Ca$_{2}$PtAs$_{2}$ (C2/m) | r2SCAN | density of states at the Fermi level 0.31 per eV per atom
La$_{2}$CuGa (Pmmn) | r2SCAN | density of states at the Fermi level 0.59 per eV per atom
Ta$_{4}$CoRh$_{5}$ (P$\bar{1}$) | r2SCAN | density of states at the Fermi level 0.75 per eV per atom
CuZn (C2/m) | r2SCAN | density of states at the Fermi level 0.25 per eV per atom
YPt$_{4}$In$_{6}$ (I$\bar{4}$2m) | r2SCAN | density of states at the Fermi level 0.18 per eV per atom
YbTa$_{2}$B$_{6}$ (P6/mmm) | r2SCAN | density of states at the Fermi level 0.28 per eV per atom
Ag$_{3}$MnPd$_{3}$O$_{8}$ (C2/m) | r2SCAN | density of states at the Fermi level 0.019 per eV per atom
AgCu2Br6 (C2/c) | r²SCAN+U+rVV10 | density of states at the Fermi level 0.53 per eV per atom
LaNi$_{2}$In$_{3}$ (P6/mmm) | r2SCAN | density of states at the Fermi level 0.39 per eV per atom
Hf$_{2}$Co$_{2}$Sn (P4/mbm) | r2SCAN | density of states at the Fermi level 0.24 per eV per atom
TiMn2 (P63/mmc) | r2SCAN | density of states at the Fermi level 0.56 per eV per atom
Ti$_{6}$CoNi (I4/mmm) | r2SCAN | density of states at the Fermi level 0.85 per eV per atom
Ba$_{13}$In$_{2}$ (P$\bar{1}$) | r2SCAN | density of states at the Fermi level 0.78 per eV per atom
TiTa$_{2}$Si$_{6}$ (C222) | r2SCAN | density of states at the Fermi level 0.21 per eV per atom
MgNiCu2 (I4/mmm) | r2SCAN | density of states at the Fermi level 0.40 per eV per atom
CaAu2Sb (Fm-3m) | r2SCAN | density of states at the Fermi level 0.48 per eV per atom